monoclinic intermetallic Pd₈Zn₂Al (C2/m) was studied in r2SCAN, where its incompressibility equals 171 GPa.

kermesite (Sb₂OS₂) was studied in r2SCAN+rVV10, where its incompressibility equals 25 GPa.